Computed values

Within DFT-r2SCAN, monoclinic Cr2 Li3 Pa1 Se6 (C2/m, #12) is found to have a net spin moment of 0.67 Bohr magnetons per atom.